formula; symmetry; system; theory; remark; result
CaBi2O4; C2/m; Li on Ca's site, in the growth that favours it most; r2SCAN with HSE06 band edges; further charges may be stable; formation energy at the VBM for charge state -1 2.09 eV
zircon-type holmium orthoarsenate; -; As on the Ho site (As_Ho), in the growth that favours it most; r2SCAN with HSE06 band edges; further charges may be stable; formation energy at the VBM for charge state 0 1.39 eV
CdC4N2H4Cl2; C2/m; Cl vacancy defect (Vac_Cl), in equilibrium with the phases into which the crystal would decompose; r2SCAN+rVV10 with HSE06 band edges; further charges may be stable; "formation energy at the VBM for charge state +1 -1.65 eV; formation energy at the VBM for charge state -1 5.18 eV"
ZnInGaO4 (indium gallium zinc oxide); R3m; N interstitial (N_i), in the growth that favours it most; r2SCAN with HSE06 band edges; further charges may be stable; "formation energy at the VBM for charge state +2 2.13 eV; formation energy at the VBM for charge state +1 3.01 eV; formation energy at the VBM for charge state 0 5.81 eV; formation energy at the VBM for charge state -1 9.02 eV"